- CdHgSeTe [Pmm2], +1% equibiaxial strain in (010): r2SCAN meta-GGA longest Hg–X distance (X = first-shell neighbor) 2.823 angstrom, out-of-plane strain normal to (010) -0.924 %